Simulation summary

PET-MAD-S 1.6 (machine-learned potential) run on Pd3AgZn [C2/m] finished: volume of the conventional unit cell (20 atoms) = 300.6 Å³, volume per atom = 15.03 Å³
rSCAN run on Nb3N2 [R-3c] finished: conventional cell volume (hexagonal axes, 30 atoms) = 371.4 Å³, volume per atom = 12.38 Å³
PET-OMat-S (machine-learned potential) run on Si3C4 [C2/m] finished: unit-cell volume = 282.6 Å³, number of atoms in the cell = 28
hybrid DFT (HSE06) run on RuLiZn2 [P4/mmm] finished: unit-cell volume (4 atoms) = 53.17 Å³
rVV10 run on ZrTiTe4Br4 [C2] finished: cell volume V = 607.1 Å³, number of formula units Z = 2
PET-OMat-S (machine-learned potential) run on TiMg [R-3m] finished: unit cell volume (hexagonal axes, Z = 3) = 114.8 Å³, volume per atom = 19.13 Å³
DFT (r2SCAN) run on BaCeO3 [Pnma] finished: unit cell volume (20 atoms) = 343.0 Å³
r2SCAN+U run on CeAgP4O12 [P21/c] finished: cell volume V = 968.4 Å³, number of formula units Z = 4, volume per atom = 13.45 Å³